{"formula": "Ag2BeGeSe4", "sg": "I-4", "case": "V on Ge's site", "xc": "r2SCAN with HSE06 band edges", "unpaired electron count at charge +1": 0.00, "unpaired electron count at charge 0": 1, "unpaired electron count at charge -1": 2}